When ordered Cd$_{0.2}$Hg$_{0.8}$S (I$\bar{4}$, No. 82) is calculated with GGA-PBEsol, the volume of the unit cell (20 atoms) is 504.5 Å³. When Cs2PbSnICl5 (Pmmm) is calculated with PET-OMat-S (machine-learned potential), the volume of the unit cell (10 atoms) is 395.4 Å³. When La3SnTe2 (C2/c) is calculated with r2SCAN+rVV10, the cell volume (24 atoms) is 827.8 Å³ and the volume per atom is 34.49 Å³. When Cu2Pd8GaRh2Te20Cl3 (P-3m1) is calculated with r2SCAN+rVV10, the unit cell volume (Z = 2) is 1876 Å³. When TiFeSb (P6$_3$mc, No. 186) is calculated with GGA-PBEsol, the volume of the conventional unit cell is 96.51 Å³ and the number of formula units Z is 2. When Na$_2$LiInP$_2$ (Ibam, No. 72) is calculated with r2SCAN+rVV10, the cell volume V is 502.1 Å³ and the number of formula units Z is 4. When Sr2PdPtAg2Ge4 (C222) is calculated with GGA-PBEsol, the volume of the conventional unit cell (Z = 2) is 401.7 Å³. We ran PET-OMat (a learned potential that was trained on PBE), at its own relaxed structure and not DFT's on rock-salt SnTe (Fm-3m) and found that its cell volume V is 263.0 Å³, its number of formula units Z is 4 and its volume per atom is 32.87 Å³. We ran r²SCAN on KLu$_2$FeO$_6$ (R$\bar{3}$, No. 148) and found that its volume of the conventional unit cell (hexagonal axes) is 409.9 Å³ and its number of atoms in the cell is 30. When PbSn4S5 (I4/mmm) is calculated with PET-OMAD-S (machine-learned potential), the unit cell volume (20 atoms) is 480.8 Å³. We ran vdW-DF2 on ScZn$_2$ (P6$_3$/mmc, No. 194) and found that its volume of the conventional unit cell (12 atoms) is 209.4 Å³. We ran PET-OMAD-S (machine-learned potential) on germanium(IV) oxide (Ama2, No. 40) and found that its unit cell volume is 393.6 Å³ and its number of atoms in the cell is 24. When TiBeC (I4$_1$md, No. 109) is calculated with r²SCAN, the unit cell volume (Z = 4) is 103.0 Å³ and the volume per atom is 8.580 Å³. We ran AM05 on InAlBN3 (P3m1) and found that its volume of the unit cell is 62.86 Å³ and its number of formula units Z is 1. We ran HSE12s on SrInN (P4/nmm) and found that its conventional cell volume is 124.1 Å³ and its number of atoms in the cell is 6. When tetragonal strontium cobalt tungstate is calculated with r²SCAN, the volume of the conventional unit cell (20 atoms) is 248.2 Å³. When Cr$_3$Fe$_3$Ga$_2$ (Pmmm, No. 47) is calculated with GGA-PBEsol (remark: doubtful), the volume of the unit cell is 93.01 Å³, the number of formula units Z is 1 and the volume per atom is 11.63 Å³. When Pt$_2$SbTe$_2$ (P6$_3$/mmc, No. 194) is calculated with r2SCAN+rVV10, the conventional cell volume (Z = 2) is 232.0 Å³. When Mg$_3$HgO$_2$F$_4$ (C2/m, No. 12) is calculated with HSE, the volume of the unit cell is 293.4 Å³ and the number of formula units Z is 2. We ran B3LYP on BaSm$_2$ZnO$_5$ (Pnma, No. 62) and found that its volume of the unit cell (Z = 4) is 543.6 Å³. We ran GGA-PBEsol on In2AlP2As (P3m1) and found that its unit cell volume is 147.2 Å³ and its number of formula units Z is 1. When RuAl2Mo2C5 (R3m) is calculated with r²SCAN, the unit cell volume (hexagonal axes, Z = 3) is 299.8 Å³. When LiCH$_3$O$_3$ (Pna2$_1$, No. 33) is calculated with PBE+D3(BJ), the unit cell volume is 306.1 Å³ and the number of atoms in the cell is 32. We ran r²SCAN on WTcSi (Pnma, No. 62) and found that its conventional cell volume (Z = 4) is 170.8 Å³ and its volume per atom is 14.23 Å³. When norbergite (Mg$_3$SiO$_4$F$_2$) is calculated with r²SCAN, the unit cell volume is 420.4 Å³, the number of formula units Z is 4 and the volume per atom is 10.51 Å³. We ran r²SCAN on Sr$_5$Co$_2$N$_4$ (P4/ncc, No. 130) and found that its unit cell volume is 926.2 Å³ and its number of atoms in the cell is 44. When SrCuZnAl3 (P-6m2) is calculated with GGA-PBEsol, the volume of the conventional unit cell is 110.0 Å³ and the number of formula units Z is 1. When pyrite-type manganese ditelluride is calculated with r2SCAN+rVV10, the conventional cell volume (Z = 4) is 328.2 Å³. We ran DFT-LDA on Y$_2$Ni$_2$Te (P$\bar{6}$m2, No. 187) and found that its volume of the conventional unit cell is 103.9 Å³ and its number of atoms in the cell is 5. We ran revPBE on cesium sulphate (Pnma, No. 62) and found that its unit cell volume (28 atoms) is 661.4 Å³ and its volume per atom is 23.62 Å³. When platinum disulphide (Fd$\bar{3}$m, No. 227) is calculated with MACE-MPA-0+D3(BJ) (machine-learned potential), the unit cell volume (48 atoms) is 951.5 Å³. When cubic dicadmium stannate is calculated with MACE-MPA-0 (machine-learned potential), the unit cell volume is 806.5 Å³ and the number of atoms in the cell is 56.